PBEsol gives Y4PNS2 (#10) a cell volume (8 atoms) of 154.4 Å³ and a volume per atom of 19.30 Å³.

r²SCAN-L predicts that SrGeBr6 (Fm-3m) has a unit cell volume (32 atoms) of 1332 Å³ and a volume per atom of 41.64 Å³.

r2SCAN gives SrBiSbB2O7 (#146) a volume of the unit cell (hexagonal axes) of 481.9 Å³ and a number of formula units Z of 3.

PBEsol predicts that CsRbLa2O4 (P-6m2) has a cell volume V (8 atoms) of 159.1 Å³ and a volume per atom of 19.88 Å³.